DFT results

## tetragonal Ba4Sb2F (space group I4/mmm, no. 139)
r2SCAN+rVV10 results
interband ε2 (0.5 eV): 5.7
interband ε2 (0.75 eV): 7.3
interband ε2 (1 eV): 4.9
interband ε2 (1.25 eV): 1.8
interband ε2 (1.5 eV): 1.0
interband ε2 (2 eV): 2.7

## tetragonal Co2AuAl3 intermetallic (space group P4/mmm, no. 123)
r2SCAN meta-GGA results
interband ε2 (3 eV): 13
interband ε2 (5 eV): 10